Calculated properties

| Compound | Symmetry | Functional | Result | measured |
|---|---|---|---|---|
| trigonal lanthanum niobium sulfide LaNb6S8 | P-3 | r2SCAN+rVV10 | volumetric mass density 5.92 g/cc; energy relative to competing phases 71 meV per atom; cohesion energy 6.01 eV atom⁻¹; DOS at E_F 0.36 per eV per atom | - |
| tetragonal potassium cadmium tin telluride K2CdSnTe4 | I-42m | r2SCAN+rVV10 | volumetric mass density 5.03 g/cc; energy relative to competing phases -28 meV per atom; cohesion energy 2.87 eV atom⁻¹ | - |
| tetragonal gold thorium nitride AuThN | P4/nmm | r2SCAN | volumetric mass density 12.07 g/cc; cohesion energy 6.14 eV atom⁻¹; DOS at E_F 0.034 per eV per atom | - |
| rhombohedral sodium iron oxide NaFe5O8 | R-3m | r2SCAN+U | volumetric mass density 4.74 g/cc; energy relative to competing phases 34 meV per atom | - |
| EuAlSiN3 | Cc | r2SCAN | volumetric mass density 5.69 g/cc; energy relative to competing phases -2 meV per atom; cohesion energy 5.60 eV atom⁻¹ | - |
| orthorhombic silver sulfide AgS2 | Pnnm | r2SCAN | volumetric mass density 4.73 g/cc; energy relative to competing phases -16 meV per atom; cohesion energy 3.00 eV atom⁻¹; DOS at E_F 0.42 per eV per atom | - |
| δ-V2O5 | C2/c | r2SCAN | volumetric mass density 3.95 g/cc; energy relative to competing phases 91 meV per atom; cohesion energy 5.75 eV atom⁻¹ | V2O5 (Pmmn): cohesive energy 5.6292 eV per atom (0 K); V2O5 (shcherbinaite, Pmmn): density 3.36 g/cm³ (synthetic) |
| tetragonal cesium lead fluoride Cs2PbF4 | I4/mmm | r2SCAN | volumetric mass density 5.26 g/cc; energy relative to competing phases 12 meV per atom; cohesion energy 3.84 eV atom⁻¹ | - |